Simulation summary

BaAsF [Cmcm], n-type carriers | r2SCAN + SOC (remark: The undoped crystal's own electrons and holes change the coefficient by 10 μV/K or more up to 10²¹ per cm³ at 300 K, up to 10²¹ at 600 K and up to 10²¹ at 900 K, and the second set's often at heavier doping and lower temperature too. Those values, of which some even have their sign reversed, hang on the overlap, and on giving electrons and holes the same relaxation time. r2SCAN can close a real gap. HSE06 gives these bands no gap) | highest power factor over relaxation time (300 K) 0.92 ×10¹⁰ W/(m K² s)